When La3IrSn2 (Pnma) is calculated with r²SCAN, the unit cell volume (24 atoms) is 722.6 Å³ and the volume per atom is 30.11 Å³.
When VTa5 (Cmmm) is calculated with HISS, the unit cell volume is 208.9 Å³, the number of atoms in the cell is 12 and the volume per atom is 17.40 Å³.
We ran r2SCAN+rVV10 on BaAuSb (P63/mmc) and found that its unit cell volume is 184.0 Å³ and its number of formula units Z is 2.
We ran PET-OMAD-S (machine-learned potential) on In2PAs (P-4m2) and found that its unit cell volume is 107.1 Å³ and its number of formula units Z is 1.